Q: What does DFT (PBEsol) give for rhombohedral TiVO₄ in No. 166 (remark: another spin order may be lower)?
A: The net moment per formula unit is 1.00 μB.

Task: estimate the DFT (r2SCAN) result for Mo2O4(P2O7) in Pnma.
Answer: net moment per formula unit 0.00 μB

Q: What does DFT (r2SCAN) give for orthorhombic Fe₇Co₁₁ in No. 65?
A: The net moment per formula unit is 40.69 μB.

Task: estimate the r2SCAN+rVV10 result for orthorhombic cadmium tin arsenide in No. 33.
Answer: net moment per formula unit 0.00 μB

Task: estimate the PBE+U result for monoclinic AgCrF₄ in No. 13 (remark: another spin order may be lower).
Answer: net moment per formula unit 3.0 μB

Task: estimate the r2SCAN+rVV10 result for monoclinic Sr₂₀Ag₁₇Au₁₆ in No. 8.
Answer: net moment per formula unit 0.00 μB

Task: estimate the r2SCAN+rVV10 result for rhombohedral Cs₆SnO in No. 160 (remark: the magnetic order is undecided).
Answer: net moment per formula unit 1.98 μB

Task: estimate the DFT (r2SCAN) result for cubic Sc₃BSb in No. 221.
Answer: net moment per formula unit 0.00 μB

Q: What does optB86b-vdW give for rhombohedral Zr₂VW in No. 166?
A: The net moment per formula unit is 0.00 μB.

Q: What does DFT (PBEsol) give for tetragonal Mg₂CoZnO₄ in No. 99 (remark: not the ground state)?
A: The net moment per formula unit is 2.88 μB.

Task: estimate the hybrid DFT (HSE06) result for orthorhombic NaBiHf₂O₆ in No. 44.
Answer: net moment per formula unit 0.00 μB

Task: estimate the DFT (r2SCAN) result for rhombohedral TlLa₂CuO₆ in No. 148.
Answer: net moment per formula unit 0.00 μB

Task: estimate the DFT (r2SCAN) result for orthorhombic Ba₂PdF₆ in No. 64.
Answer: net moment per formula unit 0.00 μB

Task: estimate the hybrid DFT (HSE06) result for hexagonal cesium iodide in No. 187.
Answer: net moment per formula unit 0.00 μB

Task: estimate the WC result for Ni3Fe4Pd2Co3 in P321 (remark: another spin order may be lower).
Answer: net moment per formula unit 18.57 μB

Task: estimate the r2SCAN+rVV10 result for tetragonal ZrAlSb in No. 129.
Answer: net moment per formula unit 0.00 μB

Q: What does r2SCAN+U give for NaFeGe2O6 in C2/c?
A: The net moment per formula unit is 0.00 μB.

Task: estimate the DFT (r2SCAN) result for tetragonal Ni₄In in No. 87.
Answer: net moment per formula unit 1.59 μB

Q: What does DFT (r2SCAN) give for orthorhombic Nd₂ThSi₄ in No. 71 (remark: 4f moments left out)?
A: The net moment per formula unit is 0.00 μB.

Task: estimate the PBE+U result for K6CoGe2O8 in P-1 (remark: another spin order may be lower).
Answer: net moment per formula unit 2.99 μB

Task: estimate the DFT (r2SCAN) result for tetragonal Pt₂Cu₃ in No. 139.
Answer: net moment per formula unit 0.00 μB

Task: estimate the r2SCAN+rVV10 result for orthorhombic Th₂Co₂In in No. 65.
Answer: net moment per formula unit 0.00 μB

Q: What does DFT (PBE) give for rutile vanadium dioxide in No. 136?
A: The net moment per formula unit is 1.00 μB.

Task: estimate the r2SCAN+rVV10 result for tetragonal W₃Ge in No. 139.
Answer: net moment per formula unit 0.00 μB

Q: What does DFT (r2SCAN) give for orthorhombic MgTaO₃ in No. 61?
A: The net moment per formula unit is 0.00 μB.

Q: What does DFT (LDA) give for MnFeSe2 in P-4m2 (remark: other calculations of this phase find no net moment)?
A: The net moment per formula unit is 2.74 μB.

Q: What does r2SCAN+rVV10 give for orthorhombic Li₂BaI₄ in No. 62?
A: The net moment per formula unit is 0.00 μB.

Task: estimate the DFT (r2SCAN) result for LiZr2Co4Pd2In3 in Immm.
Answer: net moment per formula unit 0.00 μB

Q: What does DFT (r2SCAN) give for tetragonal Sr₂Ni₃IrSb₄ in No. 115?
A: The net moment per formula unit is 0.13 μB.

Task: estimate the DFT (r2SCAN) result for orthorhombic ZnAl₂GeN₄ in No. 31.
Answer: net moment per formula unit 0.00 μB

Task: estimate the r2SCAN+D4 result for rhombohedral Zr₃P₂SeI in No. 160.
Answer: net moment per formula unit 0.00 μB

Q: What does DFT (r2SCAN) give for ScNbB4 in P6/mmm?
A: The net moment per formula unit is 0.00 μB.